At the WC level, orthorhombic Cu1 Pd2 Sn1 in Pmmn (remark: doubtful: it includes the strain energy of another functional's geometry) shows an E − E(Pmma) of -54.09 meV per atom.